According to r²SCAN+rVV10, tetragonal SrInAlTe4 (space group P4/nbm, No. 125) has a unit cell volume (14 atoms) of 487.2 Å³.
According to HSE06, KRbCo4Se4 (space group Cmmm) (remark: doubtful) has a cell volume V of 451.7 Å³ and a number of atoms in the cell of 20.
At the BEEF-vdW level, K2BrI (space group R-3m) shows a unit cell volume (hexagonal axes) of 516.1 Å³ and a number of formula units Z of 3.
According to r²SCAN, orthorhombic disilicon dinitride oxide (space group Aea2, No. 41) has a unit-cell volume (20 atoms) of 228.6 Å³ and a volume per atom of 11.43 Å³.
At the GGA-PBEsol level, tetragonal MgFeSn4 (space group I422, No. 97) shows a volume of the unit cell (12 atoms) of 252.2 Å³.
At the GGA-PBEsol level, cubic Cu3Mo4O12 (space group Im-3, No. 204) shows a unit cell volume of 405.8 Å³, a number of atoms in the cell of 38 and a volume per atom of 10.68 Å³.
At the HSE06 level, tetragonal yttrium orthoniobate (space group I4_1/amd, No. 141) shows a volume of the conventional unit cell of 347.8 Å³, a number of formula units Z of 4 and a volume per atom of 14.49 Å³.
According to GFN1-xTB (tight binding), monoclinic InGa2BAs4 (space group Cm, No. 8) has a volume of the conventional unit cell of 338.8 Å³ and a number of atoms in the cell of 16.
According to GGA-PBEsol, InGaAlAs3 (space group Cc) has a volume of the conventional unit cell (Z = 4) of 585.5 Å³.
According to r²SCAN, monoclinic Ni9Bi (space group C2/m, No. 12) has a unit cell volume of 511.2 Å³ and a number of atoms in the cell of 40.
At the PET-OMat-S (machine-learned potential) level, rhombohedral Y2MnSe3S (space group R-3m, No. 166) shows a unit cell volume (hexagonal axes) of 1130 Å³ and a number of atoms in the cell of 42.
According to r²SCAN+U, hexagonal Zn4TiO5 (space group P6_3/mmc, No. 194) has a unit cell volume (Z = 2) of 242.2 Å³ and a volume per atom of 12.11 Å³.